DFT results

- brownmillerite Ca2Cr2O5: r²SCAN unit cell volume (Z = 4) 438.5 Å³
- Ba2AgIn2O6 (C2/m): WC unit cell volume (22 atoms) 436.6 Å³
- MgZrIn2 (Cmmm): r²SCAN unit cell volume 175.8 Å³, number of formula units Z 2
- HfAu5 (C2/m): GGA-PBEsol conventional cell volume 210.3 Å³, number of atoms in the cell 12
- VIrRhCo (Pmmm): r2SCAN+rVV10 unit cell volume (Z = 1) 50.22 Å³, volume per atom 12.55 Å³
- LiPtGa2 (Fm-3m): SevenNet-l3i5 (machine-learned potential) volume of the unit cell 235.9 Å³, number of formula units Z 4, volume per atom 14.74 Å³
- Ru3Si (P4/mmm): GGA-PBEsol unit-cell volume (Z = 1) 51.44 Å³
- YPd2Bi (Pmmn): r²SCAN cell volume 163.8 Å³, number of formula units Z 2